First-principles data

Crystal & Symmetry & Theory & Remark & Result \\
\hline
NiInGaF$_{6}$ & P312, no. 149 & r2SCAN+U and HSE06 & signs depend on the cell's orientation & piezoelectric strain coefficient (d14) -3.1 pC/N; piezoelectric strain coefficient (d22) 0.2 pC/N \\
MgTi$_{4}$O$_{8}$ & P1, no. 1 & r2SCAN+U and HSE06 & signs depend on the cell's orientation & piezoelectric strain coefficient (d11) -4.8 pC/N; piezoelectric strain coefficient (d12) 13.9 pC/N; piezoelectric strain coefficient (d13) -8.4 pC/N; piezoelectric strain coefficient (d14) 10.3 pC/N; piezoelectric strain coefficient (d15) 0.2 pC/N; piezoelectric strain coefficient (d16) -21.6 pC/N \\